Simulation summary

formula & space group & functional & unit cell volume [Å³] & number of formula units Z \\
\hline
RhZrSbSe5 & #10 & r2SCAN+rVV10 & 397.9 & 2 \\